r2SCAN linear response, Monte Carlo predicts that tetragonal LaMnGa₃ [I4̄m2] (transition: Curie) has a Curie temperature by linear response of 705 K.

r2SCAN linear response, Monte Carlo gives CsFeO2 [P63mc] (transition: Curie) a Curie temperature by linear response of 1067 K.